formula; symmetry; case; functional; remark; computed band gap [eV]; experiment
UDyCa2O6; R3, #146; -; HSE06; 4f levels left out; 4.05; -
BaZrF6; Cmme; +1.5% biaxial strain in the (001) plane; evGW@r2SCAN; -; 11.88; -
La6Co2Ga; Immm; -; r2SCAN; -; 0.00; -
Fe4TiZr2As4; Pm, #6; -; HSE06; -; 0.00; -
Ga2AsSb; Cm, #8; -1.5% uniaxial strain parallel to [100]; CAM-B3LYP; -; 3.00; unstrained GaAs0.5Sb0.5 (alloy, F-43m): band gap 0.81 eV
NaLi2CeI6; R3; -; HSE06; -; 4.13; -
Ta2ReSi; P42/nbc; -; r2SCAN; -; 0.00; -
Sc3Ca2S6; C2/m, #12; -; HSE06; -; 0.00; -
Ga2Al2SbAs3; Pmm2, #25; ε_biax = -0.75% in the (001) plane; HSE06; -; 1.20; -
Ta2As2SO; P-1, #2; -; PBEsol; -; 0.00; -
CuIr2Sc3(100) slab; Cmmm, #65; 6.8 Å thick; HSE06; -; 0.00; -
Au2S; Pn-3m, #224; -0.8% uniaxial strain parallel to [111]; HSE06; -; 3.00; -
Rb2PtCl4; P4/mmm; -; r2SCAN+rVV10; -; 2.23; -
V4AgS8; F-43m, #216; -; HSE06; -; 0.00; -
NpNaO3; Cc, #9; -; r2SCAN+U; -; 1.61; -
InKTe2; I-4m2, #119; -; SCAN; -; 0.83; -